Crystal; Space group; Functional; net magnetization [Bohr magnetons per atom]
VPtSe₂Te₂; No. 164; HLE17; 0.26
Cu₅O₂(PO₄)₂; No. 2; r2SCAN+U; 0.00